Task: estimate the r2SCAN meta-GGA result for Ga1 Hf5 Mn4 (space group P4/mmm, No. 123).
Answer: cell volume (Z = 1) 168.1 Å³ and volume per atom 16.81 Å³

Task: estimate the HSE06 hybrid DFT result for KRb3Li4Te4 (space group I4mm).
Answer: cell volume 765.0 Å³, number of formula units Z 2 and volume per atom 31.87 Å³

Task: estimate the r2SCAN meta-GGA result for Ga3 Ta2 (space group P4/m, No. 83).
Answer: cell volume 160.6 Å³ and number of formula units Z 2

Task: estimate the DFT-LDA result for C5 Pb1 Si4 (space group P3m1, No. 156).
Answer: cell volume (10 atoms) 115.5 Å³